Simulation summary

Compound  Space group  Case  Theory  Remark  Result  lab value
YSc₂RhIn₃Ge₂  Amm2, #38  -  DFT (r2SCAN)  -  Drude plasma energy ħΩ_p 2.68 eV; RMS Fermi velocity 4.40 ×10⁵ m/s; ρ·λ 31.0 ×10⁻¹⁶ Ω m²; minimum plasma frequency 2.58 eV; Drude plasma energy (maximum over directions) 2.84 eV; ρλ product along the best axis 24.7 ×10⁻¹⁶ Ω m²  -
Fe2PaHfO8  I-4m2  -  r²SCAN+U  -  nearest-neighbour Fe–O distance 1.83 Å; nearest-neighbour Hf–O distance 2.12 Å; nearest-neighbour Pa–O distance 2.18 Å  -
Sc₆ZrNb  Pmm2, #25  -  DFT (r2SCAN)  -  average DOS within approximately ±0.2 eV of the Fermi level 1.333 states/eV per atom  -
K₃Cu₃Ta₂S₈  C2/c, #15  -  r²SCAN+rVV10  -  n(K 3p) per atom summed over filled states 6.0; occupied K 3p band centre relative to the VBM -13.58 eV; n(Cu 3d) per atom summed over filled states 9.7; occupied Cu 3d band centre relative to the VBM -1.94 eV; n(Ta 5d) per atom summed over filled states 3.8; n(S 3p) per atom summed over filled states 4.7  -
Ru2TiSi  Fm-3m  -  DFT (r2SCAN)  -  net magnetic moment μ 0.00 μB per atom  -
Cu₂CdGeTe₂S₂  C2, #5  Ni replacing Cu, defect formation energy minimized over growth conditions  r²SCAN with HSE06 band edges  -  defect formation energy ΔH_D,q (q = +1, E_F = E_V) 0.12 eV; defect formation energy ΔH_D,q (q = 0, E_F = E_V) 0.67 eV; defect formation energy ΔH_D,q (q = -1, E_F = E_V) 1.79 eV  -
WNiSi  Pnma, #62  -  DFT (r2SCAN)  -  mean imaginary dielectric constant ε₂ due to interband transitions at wavelengths of 800 to 2500 nm 38  -
C2/c V₂Se₉(110) on top of P6₃/m LaBr₃(10-11)  -  -  r²SCAN+rVV10  -  W_sep 0.22 J/m²; shortest interatomic distance across the interface 2.55 Å; interface dipole potential -0.38 eV  -
Hg₃TaSe₂F₆  C2/m, #12  -  hybrid DFT (HSE06)  -  largest unsigned sphere-projected magnetic moment among mercury sites 0.24 μB; largest unsigned sphere-projected magnetic moment among selenium sites 0.14 μB  -
amorphous zinc zirconium oxide (Zr/(Zn+Zr) = 0.3)  -  -  r²SCAN+rVV10  a learned potential made the glass  specific heat capacity in the harmonic approximation at 100 K 0.222 kJ/(kg K); specific heat capacity in the harmonic approximation at 150 K 0.321 kJ/(kg K); specific heat capacity in the harmonic approximation at 200 K 0.395 kJ/(kg K); specific heat capacity in the harmonic approximation at 250 K 0.448 kJ/(kg K); specific heat capacity in the harmonic approximation at room temperature 0.486 kJ/(kg K); specific heat capacity in the harmonic approximation at 400 K 0.532 kJ/(kg K)  -
PtGaCrO₆  P4₂nm, #102  -  DFT (r2SCAN)  -  ρλ figure of merit along the worst transport axis 797 ×10⁻¹⁶ Ω m²; transport spin polarization P_t 100 %  -
GaNbO4  C2/m  Ti on Nb's site  r²SCAN with HSE06 band edges  -  zero-phonon line for electron capture in charge state 0 3.82 eV; relaxation energy E_rel (electron capture, initial charge 0) 1.31 eV; mean phonon energy of the q → q − 1 electron-capture transition with q = 0 61 meV; lower limit on the Huang–Rhys factor for electron capture by a center of charge 0 21.5; classical CC-diagram barrier to nonradiative electron trapping by a defect of charge 0 1.21 eV; free-to-bound emission peak (radiative electron capture, initial q = 0) 2.51 eV  -
Zr2Pt9In  P4/mmm  -  DFT (r2SCAN)  -  cell volume per atom 16.2 Å³ per atom  -
moissanite-6H (SiC)  -  -  DFT (r2SCAN)  -  frequency of the strongest Raman-active phonon 790 cm-1; Raman peak area percent (strongest line) 34; scattering efficiency of the most intense Raman band 51 ×10⁻⁹ per cm per sr; total Raman scattering efficiency 150 ×10⁻⁹ per cm per sr; ⟨ε_∞⟩ 6.61  electronic permittivity = 6.7 (6H, 300 K)
PbC₄O₄  I4/mcm, #140  -  r²SCAN+rVV10  -  shear modulus of elasticity 25 GPa; elastic modulus (E) 67 GPa  -
rock-salt CdS  Fm-3m  +2.4% biaxial strain in the (111) plane  hybrid DFT (HSE06)  -  calculated min. direct gap 2.299 eV; total energy per atom referenced to zero strain 8.991 meV/atom; average in-plane normal stress (+ tensile, − compressive) 3.078 GPa  unstrained CdS (hexagonal, P63mc): band gap = 2.42 eV